As₂OS₃Sb₂Se₂ (P2₁, No. 4), sulfur vacancy by the study of a defect in HSE06 (with r2SCAN+rVV10's lattice and size correction) → HSE06 donor charge transition level below the conduction band minimum 1.90 eV, depth of the deepest anion vacancy level from the nearest band edge (HSE06) 0.78 eV
OPb (Fm3̄m, No. 225) by r²SCAN → B_0 100 GPa; vs experiment: OPb (phase not stated): bulk modulus 23.1 GPa
Ba₂O₈Si₃ (P2₁/c, No. 14) by r²SCAN → optical dielectric constant 2.68, ionic contribution to the dielectric constant 5.66, refraction index 1.64, birefringence 0.026, reflectivity below the band gap 0.058, electronic polarisability 17.6 Å³ per formula unit; vs experiment: refractive index 1.62 (at 589 nm, least principal value)
Co₃Lu₂Si₅ (C2/c, No. 15) by r²SCAN → saturation magnetization 0.047 T, DOS spin polarization at E_F 0.0 %
Co₂N (Pnnm, No. 58) by r²SCAN → intraband plasma frequency 0.72 eV, √⟨v_F²⟩ 0.95 ×10⁵ m/s, product of resistivity and mean free path 97.3 ×10⁻¹⁶ Ω m², lowest plasma frequency ω_p 0.66 eV, ω_p,max 0.82 eV, product of resistivity and electron mean free path along the most favourable axis 77.8 ×10⁻¹⁶ Ω m²
tetragonal ZnGeP₂(110)/tetragonal AgAlS₂(110) heterostructure by r2SCAN+rVV10 with HSE06 band edges → valence band offset E_v(ZnGeP₂) − E_v(AgAlS₂) 1.05 eV, conduction band offset E_c(ZnGeP₂) − E_c(AgAlS₂) -0.277 eV
monoclinic CsHO₄S by r²SCAN → energy above the convex hull 0.0 meV per atom, cohesive energy E_c 4.15 eV/atom, density 3.28 g/cc; vs experiment: density 3.35 g/cm³
C₉H₆BrClS (P2₁/c, No. 14) by r2SCAN+rVV10 → C 2p PDOS per atom integrated over occupied states 3.1, H 1s PDOS per atom integrated over occupied states 0.7, occupied H 1s band center relative to the valence band maximum -6.29 eV, S 3p PDOS per atom integrated over occupied states 3.9, occupied S 3p band center relative to the valence band maximum -3.58 eV, Br 4p PDOS per atom integrated over occupied states 5.2
Bi₄FeS₇ (C2/m, No. 12) by r2SCAN shifted to the HSE06 gap → calculated blueshift of the absorption onset from the bandgap 0.28 eV, photon energy at which the direct absorption coefficient reaches 10 μm⁻¹ 2.71 eV, linear absorption coefficient (direct transitions, 589 nm) 1.6 per μm, ideal solar cell efficiency for a 0.5 μm thick absorber with direct absorption only 18.9 %
GaGe₇Hf₄ (I4̄m2, No. 119) by r²SCAN → density of states at the Fermi energy including spin-orbit interaction 0.23 per eV per atom
Mn₃Ti₅ (P4/mmm, No. 123), (001) face, terminated by Ti over Mn by r²SCAN → avg. surface energy γ_s 1.52 J/m2, mean tensile surface stress τ (in-plane average) 3.0 N/m
AsB₂Ta₅ (I4/mcm, No. 140) by r²SCAN → d_NN(B–B) 2.12 Å, d_NN(Ta–B) 2.41 Å, d_NN(Ta–As) 2.66 Å
NaMg2AlSe4 (I-42m), (100) surface, 9.4 Å film by GGA-PBEsol → calculated bandgap 1.67 eV
Fr₂K₄O₅Zn₂ (C2/m, No. 12) by r2SCAN shifted to the HSE06 gap → refractive index at 589 nm at 38° to the c axis 1.81, refractive index n_b at 589 nm 1.88, refractive index n at 38° from [100] (λ = 589 nm) 1.89
BN (Fmm2), +4.5% shear strain between [001] and [100] by rVV10 → lowest optical phonon frequency at Γ (imaginary shown as negative) 748.1 cm⁻¹
CoNb2S4 (Pnnm) by r²SCAN → Nb quadrupolar coupling magnitude 26.0 MHz, max. NQR freq. (Nb) 4.33 MHz
PdSe2 on ZrS2 by r2SCAN+rVV10 with HSE06 band edges (remark: this method failed a lab check: barrier for holes) → valence band offset E_v(ZrS₂) − E_v(PdSe₂) -0.909 eV
F₆MgMo (R3̄, No. 148) by r2SCAN+U → net magnetization 0.25 μB per atom
Heusler Co₂MnSn by GGA-PBEsol → net magnetization 1.25 μB per atom; vs experiment: saturation moment per atom 1.27 μB
Cl₇Cs₂Mn₂Rb (I4/mmm, No. 139) by r2SCAN+U+rVV10 → Rb quadrupolar coupling magnitude 1.10 MHz, max. NQR freq. (Rb) 0.549 MHz, manganese electric field gradient (V_zz) -1.22 ×10²¹ V/m², EFG asymmetry (Mn) 0.00, Mn quadrupolar coupling magnitude 9.71 MHz, max. NQR freq. (Mn) 2.91 MHz
CsCr(CO3)2 (R-3), at 300 K by r2SCAN+U → median velocity of phonons carrying heat along the best-conducting direction 2.3 km s⁻¹, median lifetime of phonons carrying heat along the best-conducting direction 3.7 ps
F₈HgNa₂Zn (P1̄, No. 2) by r²SCAN → ΔH_f -2.08 eV/atom
In₂MgPt (Cmcm, No. 63) by r²SCAN → average atomic basin volume of magnesium from Bader analysis 7.3 Å3, average atomic basin volume of platinum from Bader analysis 30.1 Å3, average atomic basin volume of indium from Bader analysis 22.7 Å3
AuCe₂OP₂ (P1̄, No. 2), at 600 K by r²SCAN → a-axis phonon thermal conductivity κ_ph 2.1 W m-1 K-1, κ_L,b 1.3 W m-1 K-1, c-axis lattice thermal conductivity 1.0 W m-1 K-1